First-principles data

Compound, Space group, Theory, E_above_hull [meV atom⁻¹], E_coh [eV per atom], N(EF) [per eV per atom], Bare electronic specific heat coefficient γ [mJ/(mol K²)], ρ [g/cm³]
LaSSe, I4/mmm, r2SCAN, 49, 5.19, 0.17, 1.17, 5.71